First-principles data

compound; space group; case; method; remark; result
HfZrO4; #7; gallium–magnesium complex (Ga(Hf)–Mg(Hf)), an ordered alloy; r²SCAN; the host may rearrange around Ga_Hf–Mg_Hf(-1); metastable charge-state transition level (2−/−) referenced to the VBM 0.80 eV
GaN; -; aluminum–gallium complex (Al(Ga)–Ga(i)); r²SCAN; the host may rearrange around Al_Ga–Ga_i(+1); metastable charge-state transition level (+/2+) referenced to the VBM 1.49 eV
monoclinic ZrO2; P21/c; Ge on Zr's site next to Y on Zr's site; r²SCAN; -; "metastable charge-state transition level (2−/−) referenced to the VBM 3.55 eV; metastable charge-state transition level (3−/2−) referenced to the VBM 3.04 eV"